Simulation summary

Compound  Space group  Method  Result
Al2MnTi  #123  DFT (PBEsol)  a-axis resistivity at 300 K 20 μΩ-cm; resistivity parallel to c at 300 K 22 μΩ-cm
Ge4La2RhRu3  #115  r2SCAN meta-GGA  a-axis resistivity at 300 K 38 μΩ-cm; resistivity parallel to c at 300 K 15 μΩ-cm
CaPd5Si2  #71  r2SCAN meta-GGA  a-axis resistivity at 300 K 32 μΩ-cm; ρb(300 K) 9.2 μΩ-cm; resistivity parallel to c at 300 K 32 μΩ-cm